At the rev-vdW-DF2 level, inverse Heusler Mn2RuSi (remark: doubtful) shows a calculated band gap of 0.00 eV.
At the PBE level, LiMg2In in Fm-3m, No. 225 shows a calculated band gap of 0.00 eV.